Calculated properties

- xenotime-type ScAsO4, Sc on the As site (Sc_As): r²SCAN with HSE06 band edges N_unpaired (q = +3) 1, N_unpaired (q = +1) 1, N_unpaired (q = 0) 0.00, N_unpaired (q = -2) 0.00
- fischesserite Ag3AuSe2, Ag-site Mn (Mn_Ag): r²SCAN with HSE06 band edges (remark: further charges may be stable) N_unpaired (q = +1) 5
- chalcopyrite AgInTe2, In-site Ni (Ni_In): r²SCAN+rVV10 with HSE06 band edges N_unpaired (q = 0) 3, N_unpaired (q = -1) 2
- LaTaO4 (Cmc21), Ta on La's site: r²SCAN with HSE06 band edges (remark: The perfect crystal gains by a distortion that a defect or a carrier set off in another calculation, so it is probably unstable at 0 K, and these numbers are for the undistorted form) N_unpaired (q = +2) 0.00, N_unpaired (q = +1) 1
- HgZn3Se4 (Pmn2_1), Se on the Hg site (Se_Hg): r²SCAN+rVV10 with HSE06 band edges (remark: further charges may be stable) N_unpaired (q = +1) 1, N_unpaired (q = 0) 0.00, N_unpaired (q = -2) 0.00
- Ga7AlP8 (F-43m), P on the Ga site (P_Ga), Wyck. 4a, frac. coords. 0 0 0: r²SCAN with HSE06 band edges N_unpaired (q = +2) 0.00, N_unpaired (q = +1) 1, N_unpaired (q = 0) 0.00, N_unpaired (q = -1) 1
- PtO2 (P63mc), interstitial Li: r²SCAN+rVV10 with HSE06 band edges (remark: further charges may be stable) N_unpaired (q = +1) 0.00, N_unpaired (q = 0) 1
- SrTiSiO5 (C2/c), Ti on the Sr site (Ti_Sr): r²SCAN with HSE06 band edges (remark: further charges may be stable) N_unpaired (q = +2) 0.00, N_unpaired (q = +1) 1, N_unpaired (q = 0) 2